Compound; Space group; Method; Result
magnesium orthotitanate (Mg2TiO4); P1; r2SCAN; "volume of the unit cell (35 atoms) 374.5 Å³; volume per atom 10.70 Å³"
(NH4)4P4S8·2H2O; Pbam; r2SCAN+rVV10; "volume of the unit cell (76 atoms) 985.7 Å³; volume per atom 12.97 Å³"
niobium dioxide (NbO2); Fmm2; LDA; "volume of the unit cell 143.8 Å³; number of formula units Z 4"
C-type iron(III) metaphosphate; -; r2SCAN+U; "volume of the unit cell 1913 Å³; number of atoms in the cell 156"
PdInAgCu; P4mm; PET-OMAD-S (machine-learned potential); "volume of the unit cell 63.63 Å³; number of formula units Z 1"
TaAl6; I4/mmm; PBEsol; "volume of the unit cell 227.1 Å³; number of formula units Z 2"
Cs2Au2BrCl5; Cmmm; r2SCAN+rVV10; "volume of the unit cell 1197 Å³; number of formula units Z 4"
HfTa3Sb4; R3; mBEEF; "volume of the unit cell (hexagonal axes) 470.7 Å³; number of atoms in the cell 24; volume per atom 19.61 Å³"
alpha-MoB2; P6/mmm; PET-OMat-S (machine-learned potential); volume of the unit cell (3 atoms) 26.39 Å³
W4Mo3; I4/mmm; MACE-MPA-0 (machine-learned potential); "volume of the unit cell 222.2 Å³; number of atoms in the cell 14"
Ra2YbMoO6; R-3m; r2SCAN+U; volume of the unit cell (hexagonal axes, Z = 3) 452.7 Å³
Mn2PdAuSb2; P-4m2; PBEsol; "volume of the unit cell 121.6 Å³; number of atoms in the cell 6"